1. As2 Ca1 Cd2 [P-3m1]: r²SCAN+rVV10 modulus of rigidity (G) 34 GPa, tensile modulus 85 GPa
2. (100)-oriented Co1 K1 O2 surface [I-42d]: DFT-r2SCAN surface formation energy 0.66 J m⁻²